Compound; Space group; System; Functional; Calculated smallest direct gap [eV]; Hole mass (harmonic mean over directions) [m_e]; measured
R-niobium(V) oxide; C2/m, #12; biaxially strained by +0.75% in the (100) plane; HSE06; 4.591; 1.887; unstrained Nb2O5 (orthorhombic, Pbam): band gap 3.5 eV